Cs3SrPu2Br9 (P-3m1) | r2SCAN+U | site moments (Pu) 5.55 μB
Ca3LaAl8 (R3m), neutral Ca vacancy (next to 12 Al, 1 Ca and 3 La), 48-atom cell | r²SCAN | density of states within about 0.4 eV of the Fermi level 0.487 states/eV per atom
EuCdPb (P63mc), dilute Sn solute | r²SCAN (remark: it replaces Pb; with a chemical potential of -0.78 eV for the replaced atom) | heat of solution from its element -1.00 eV
GaAl3P4 (P-43m), P on Al's site | HSE | transition level above valence band (+2/+1) 1.36 eV | transition level below conduction band (+2/+1) 0.96 eV | transition level above valence band (+1/0) 1.51 eV | transition level below conduction band (+1/0) 0.80 eV
ordered MgSe0.75S0.25 (Pmn2_1) | r2SCAN+rVV10 | mean electron mass 0.24 electron masses
CsAgHfSe3 (P2_1/m) | r2SCAN+SOC | valence spin splitting 0.00 meV | valence spin splitting coefficient α 0.00 eV Å | conduction spin splitting 0.00 meV | conduction spin splitting coefficient α 0.00 eV Å
LiVO(CO3) (P2_1/c) | r2SCAN+U | mean electron mass 7.70 electron masses
YScIn2O6 (R3) | r²SCAN | refractive indices for light polarised (across c) 2.074 | refractive indices for light polarised (along c) 2.018